Calculated properties

Na5Nd4Au(BO3)6 in Cm; r²SCAN (remark: 4f moments left out); total spin moment per formula unit 0.00 μB